{"formula": "VSe", "sg": "P63/mmc", "xc": "MN12-SX", "remark": "not the ground state", "net magnetic moment [μB/formula unit]": 3.0}
{"formula": "ZrFeAs", "sg": "I4/mmm", "xc": "r²SCAN", "net magnetic moment [μB/formula unit]": 2.45}
{"formula": "RbBa3Hf3O8F3", "sg": "P4/nmm", "xc": "r2SCAN+rVV10", "net magnetic moment [μB/formula unit]": 0.00}
{"formula": "Li2MgMn3O8", "sg": "R-3m", "xc": "LDA+U", "remark": "other calculations of this phase find no net moment", "net magnetic moment [μB/formula unit]": 9.00}
{"formula": "Ti3AuN", "sg": "Pm-3m", "xc": "r2SCAN+D3(BJ)-ATM", "net magnetic moment [μB/formula unit]": 1.1}
{"formula": "Ca2Mn(BO3)2", "sg": "C2/m", "xc": "r2SCAN+U", "net magnetic moment [μB/formula unit]": 0.00}
{"formula": "Pd14Ni6Bi6Sb", "sg": "R-3", "xc": "PBE", "net magnetic moment [μB/formula unit]": 0.00}
{"formula": "BaCaBe4As4", "sg": "P-3m1", "xc": "r2SCAN+rVV10", "net magnetic moment [μB/formula unit]": 0.00}
{"formula": "CaI2", "sg": "P-3m1", "xc": "r2SCAN+rVV10", "net magnetic moment [μB/formula unit]": 0.00}
{"formula": "Mn5FePt2Ni8", "sg": "P-1", "xc": "r²SCAN", "remark": "another spin order may be lower", "net magnetic moment [μB/formula unit]": 28.64}
{"formula": "Fe2Sb2PS", "sg": "Pm", "xc": "TPSS", "remark": "another spin order may be lower", "net magnetic moment [μB/formula unit]": 1.09}
{"formula": "Mg2ZnTe3", "sg": "Cmc21", "xc": "HSE06", "net magnetic moment [μB/formula unit]": 0.00}
{"formula": "Sr2ZrO4", "sg": "Pbca", "xc": "r²SCAN", "net magnetic moment [μB/formula unit]": 0.00}
{"formula": "In3GaN4", "sg": "P63mc", "xc": "r²SCAN", "net magnetic moment [μB/formula unit]": 0.00}
{"formula": "AlRuO4", "sg": "I41md", "xc": "r2SCAN+rVV10", "net magnetic moment [μB/formula unit]": 0.00}
{"formula": "V5P6", "sg": "Cmmm", "xc": "r²SCAN", "remark": "another spin order may be lower", "net magnetic moment [μB/formula unit]": 1.35}
{"formula": "MgCo5", "sg": "P-62m", "xc": "HSE06", "remark": "another spin order may be lower", "net magnetic moment [μB/formula unit]": 9.51}
{"formula": "Pd6SiTe2", "sg": "P-62m", "xc": "PBEsol", "net magnetic moment [μB/formula unit]": 0.00}
{"formula": "HfP2S6", "sg": "Fdd2", "xc": "r²SCAN", "net magnetic moment [μB/formula unit]": 0.00}
{"formula": "K3SbS4", "sg": "I-43m", "xc": "r2SCAN+rVV10", "net magnetic moment [μB/formula unit]": 0.00}
{"formula": "ZnAlMoO4", "sg": "P-4m2", "xc": "r²SCAN", "net magnetic moment [μB/formula unit]": 0.00}
{"formula": "La3Cu3Sb4", "sg": "R-3m", "xc": "r2SCAN+rVV10", "net magnetic moment [μB/formula unit]": 0.00}
{"formula": "CsCuO2", "sg": "Fd-3m", "xc": "r2SCAN+rVV10", "net magnetic moment [μB/formula unit]": 0.14}
{"formula": "pyrochlore Y2Hf2O7", "sg": "Fd-3m", "xc": "r2SCAN0", "net magnetic moment [μB/formula unit]": 0.00}